Simulation summary

When TaCu3As2I2 (space group No. 35) is calculated with DFT-PBEsol, the unit cell volume is 385.4 Å³, the number of atoms in the cell is 16 and the volume per atom is 24.09 Å³.
We ran DFT-PBE on Al (space group No. 69) and found that its unit cell volume is 148.6 Å³ and its number of atoms in the cell is 8.